r2SCAN+rVV10 predicts that the Mössbauer hyperfine parameters of 119Sn in cubic potassium hexabromostannate(IV) (space group Fm-3m) has an isomeric shift of Sn referred to CaSnO3 or SnO2 of 1.02 mm/s and a QS(Sn) of 0.00 mm/s.
r²SCAN gives tetragonal Zn3Rh4Mo (space group P4/mmm) a shear modulus G of 71.5 GPa, a Young's modulus (Y) of 193 GPa, a Poisson ratio of 0.35, a calculated density of 10.7 g/cm^3, a bulk modulus under hydrostatic loading of 217 GPa and a universal anisotropic index of 1.0.
r²SCAN gives ScHf2AuN (space group P4/mmm) a stiffness coefficient c11 of 361 GPa, a stiffness coefficient c12 of 92.1 GPa, a stiffness coefficient c13 of 80.1 GPa, a stiffness coefficient c33 of 307 GPa, a stiffness coefficient c44 of 98.3 GPa and a stiffness coefficient c66 of 92.2 GPa.
r2SCAN with HSE06 band edges gives F vacancy in YF3 (space group P63/m) a free-to-bound emission linewidth at 300 K (hole capture in charge state 0) of 0.80 eV.
r2SCAN+rVV10 predicts that amorphous Ta2O5-ZrO2-TiO2-GeO2 (35.4 mol% ZrO2, 21.8 mol% TiO2 and 6.8 mol% GeO2, balance Ta2O5) (remark: a learned potential made the glass) has a mass density (ρ) of 6.443 g/cm^3, a Young's modulus (Y) of 97.424 GPa, a mean cationic coordination number ⟨CN⟩ of 5.747, a mean nearest-neighbour bond distance of 1.997 angstrom and a per-atom formation energy of -3.156 eV/atom.
the study of a defect (r2SCAN, along one configuration coordinate) predicts that a Fe_In center in c-diindium trioxide has a full width at half-maximum (FWHM) of the defect-related PL band at 300 K of 0.48 eV and a Huang-Rhys factor of the defect of 16.5.
r2SCAN shifted to the HSE06 gap+SOC predicts that tetragonal In2RaPo4 (space group I422) has a computed absorption threshold measured from the band-gap energy of 0.85 eV, a photon energy at which the direct absorption coefficient reaches 10 μm⁻¹ of 1.59 eV, a coefficient of direct absorption for 589 nm light of 32 per μm and a theoretical maximum power conversion efficiency of a 0.5 μm thick solar cell from direct absorption of 2.6 %.
PET-MAD-S 1.6 (machine-learned potential) gives orthorhombic Sc7Ge2Te2 (space group Imm2) (+1.5% strain along the [001] axis, no transverse cell relaxation) an elastic strain energy of 1.782 meV per atom and a uniaxial stress (tension positive) of 1.665 GPa.